Computed values

monoclinic CaYbAt4 (P2/m) | r2SCAN+rVV10 (remark: One compound that might be among its lowest competing phases, Yb6At13 (structure by analogy, space group P-1, with 38 atoms in its primitive cell), went uncalculated, so the energy above the hull may be too low) | E above hull: 0.0 meV atom⁻¹